First-principles data

Crystal & Symmetry & Functional & Real part of the dielectric function at 633 nm & ε$_2$ at 633 nm \\
\hline
Zr$_6$CON & P4$_2$nm & DFT (r2SCAN) & 2.5 & 14 \\
Sr$_5$Mg$_4$Ag & P4/mmm & DFT (r2SCAN) & -1.8 & 10 \\
Mg$_2$Pd$_3$Au$_4$ & C2/m & DFT (r2SCAN) & -7.3 & 12 \\
La$_4$RuRh & C2/c & DFT (r2SCAN) & -0.66 & 15 \\
VSe$_2$ & R$\bar{3}$m & r²SCAN+rVV10 & 0.09 & 12 \\
MgAu$_8$ & I4/mmm & DFT (r2SCAN) & -13 & 3.9 \\
Nb2Rh3Pd3 & Pmmm & DFT (r2SCAN) & 7.8 & 44 \\
Sr$_2$RhAg & Amm2 & DFT (r2SCAN) & -2.0 & 16 \\
DyPdZn & P$\bar{6}$2m & DFT (r2SCAN) & -7.1 & 12 \\
Mg4Ir3Zn & I4/mmm & DFT (r2SCAN) & -13 & 19 \\
CaIrPtSi$_2$ & I$\bar{4}$m2 & DFT (r2SCAN) & -2.7 & 18 \\
Y$_3$Pd$_2$ & P4/mbm & DFT (r2SCAN) & -4.9 & 16 \\
Ag6GaSb & P4/mmm & DFT (r2SCAN) & -11 & 11 \\
Sr$_2$CaAu & Cmcm & DFT (r2SCAN) & -8.9 & 8.0 \\
Hf$_3$ZnO & Cmcm & DFT (r2SCAN) & 2.7 & 17 \\
WPt$_4$Cu & C2/m & DFT (r2SCAN) & -5.6 & 26 \\